Computed values

Calculations on kawazulite (Bi2Te2Se) with r2SCAN yield a unit-cell volume (hexagonal axes, 15 atoms) of 517.2 Å³.
Calculations on TaCl4F (I-4) with r2SCAN+rVV10 yield a unit-cell volume of 1246 Å³, a number of atoms in the cell of 48 and a volume per atom of 25.96 Å³.